Computed values

Compound & Space group & Method & Least plasma energy over polarisations [eV] & Ratio of the second-greatest to the greatest of the three principal plasma energies & Share of sunlight that a flat surface absorbs [%] & Transmittance of daylight through a film 10 nm thick [%] & Plasmonic quality −ε1/ε2 at 633 nm & Reflectance at 633 nm [%] \\
\hline
calcium yttrium oxide Ca3YO4 & C2/m & r²SCAN & 3.71 & 0.92 & 42 & 95 & 1.96 & 63 \\
neodymium bismuth oxide Nd14Bi6O15 & Immm & r²SCAN & 0.14 & 0.08 & 54 & 91 & 0.00 & 53 \\